Simulation summary

rSCAN run on trigonal K3H2Br (space group P-3m1, #164) finished: unit cell volume = 163.5 Å³, number of formula units Z = 1
GGA-PBEsol run on tetragonal ordered Ge0.5Si0.5HfSb (space group P-4m2, #115) finished: conventional cell volume = 118.7 Å³, number of atoms in the cell = 6
DFT-LDA run on orthorhombic CaIr2Ge2 (calcium iridium germanide) (space group Fmmm, #69) finished: cell volume = 345.2 Å³, number of atoms in the cell = 20
r2SCAN meta-GGA run on tetragonal intermetallic EuMo2Al4 (space group I4/mmm, #139) finished: cell volume = 246.5 Å³, number of formula units Z = 2
r2SCAN meta-GGA run on akimotoite (magnesium metasilicate) (space group R-3, #148) finished: cell volume V (hexagonal axes) = 262.8 Å³, number of atoms in the cell = 30, volume per atom = 8.760 Å³
r2SCAN meta-GGA run on tetragonal Sr2Ga3Al4Ge (strontium gallium aluminum germanide) (space group P-4m2, #115) finished: unit cell volume (Z = 1) = 213.9 Å³
GGA-PBEsol run on tetragonal BeMgGe2As4 (space group I-42m, #121) finished: volume of the conventional unit cell = 350.7 Å³, number of formula units Z = 2
GGA-PBE run on zircon lutetium orthovanadate finished: conventional cell volume (24 atoms) = 314.6 Å³
GGA-PBEsol run on orthorhombic HFeS2 (space group Cmcm, #63) (remark: doubtful) finished: conventional cell volume (Z = 4) = 212.3 Å³
r2SCAN meta-GGA run on ScZrAsTe (space group R3m) finished: unit cell volume (hexagonal axes, Z = 3) = 269.5 Å³, volume per atom = 22.46 Å³
SevenNet-0 (machine-learned potential) run on orthorhombic intermetallic Pt2CuZn (space group Pmm2, #25) finished: cell volume V = 58.34 Å³, number of atoms in the cell = 4
HSE06 hybrid DFT run on Ta2Nb2CN (space group P3m1) finished: conventional cell volume = 81.46 Å³, number of formula units Z = 1
GGA-PBEsol run on 3C-SiC (space group F-43m) finished: unit cell volume = 82.72 Å³, number of atoms in the cell = 8
HSE06 hybrid DFT run on Ba2LuInO5 (space group Cm) finished: unit cell volume = 315.8 Å³, number of atoms in the cell = 18
r2SCAN meta-GGA run on tetragonal K2AgF6 (potassium silver fluoride) (space group I4/mmm, #139) finished: unit-cell volume (18 atoms) = 282.8 Å³
GGA-PBEsol run on Heusler MnRh2Si finished: unit cell volume = 206.5 Å³, number of atoms in the cell = 16
r2SCAN meta-GGA run on tetragonal intermetallic Mo2Au (space group I4/mmm, #139) finished: unit cell volume (Z = 2) = 96.75 Å³
GGA-PBE run on SrNiSn3 (space group I4mm) finished: cell volume V = 252.3 Å³, number of atoms in the cell = 10, volume per atom = 25.23 Å³
r2SCAN meta-GGA run on hexagonal SrMn4Bi3Te2 (strontium manganese bismuth telluride) (space group P-6m2, #187) finished: unit cell volume (10 atoms) = 270.1 Å³
r2SCAN meta-GGA run on cubic RhSbS (space group P2_13, #198) finished: unit cell volume (12 atoms) = 223.6 Å³, volume per atom = 18.63 Å³
GGA-PBEsol run on CaBPO5 (space group P3221) finished: cell volume V = 256.1 Å³, number of atoms in the cell = 24, volume per atom = 10.67 Å³
MS0 run on orthorhombic intermetallic Mo2RuAl (space group Immm, #71) finished: conventional cell volume (8 atoms) = 115.8 Å³
r2SCAN+U+rVV10 run on triclinic CsMoH2Br8 (space group P-1, #2) finished: unit-cell volume = 340.3 Å³, number of formula units Z = 1, volume per atom = 28.36 Å³
optB88-vdW run on Zn2Al (space group I4/mmm) finished: unit cell volume (6 atoms) = 100.7 Å³